According to HSE06, pyrochlore Sn2Ta2O7 (at the r2SCAN geometry) has a theoretical band gap of 2.27 eV. At the r2SCAN0 level, layered perovskite strontium pyroniobate (space group Cmc21) shows a theoretical band gap of 5.34 eV. When it is measured, the band gap is 4.0 eV (layered perovskite).